Calculated properties

Compound; Space group; Functional; Electronic DOS in a window of about ±0.4 eV centered on the Fermi energy [states/eV per atom]
Zr3TiSe2Te6; P2/m; r²SCAN+D3(BJ); 0.293